Simulation summary

According to r2SCAN, InB3N4 in R3m has a unit cell volume (hexagonal axes) of 191.9 Å³ and a number of atoms in the cell of 24.
At the r2SCAN level, HfTaSi in I4/mmm shows a unit cell volume (Z = 4) of 212.0 Å³.
At the PBEsol level, NaBiHf2O6 in P4/mmm shows a conventional cell volume of 134.1 Å³, a number of formula units Z of 1 and a volume per atom of 13.41 Å³.
According to r2SCAN+D3(BJ), Mg2CdI6 in C2/m has a unit cell volume (18 atoms) of 631.2 Å³.
At the r2SCANh level, Ba2BiVO6 in Cmc21 shows a cell volume V (Z = 4) of 751.2 Å³.
At the r2SCAN level, Hf3Zr5N8 in R-3m shows a volume of the unit cell (hexagonal axes, 48 atoms) of 570.7 Å³.
At the SevenNet-0 (machine-learned potential) level, Ti2TaPd3Si3 in Amm2 shows a cell volume of 271.3 Å³ and a number of formula units Z of 2.
According to OFR2, Pt3Cd2Cu in P-3m1 has a cell volume V of 94.31 Å³, a number of formula units Z of 1 and a volume per atom of 15.72 Å³.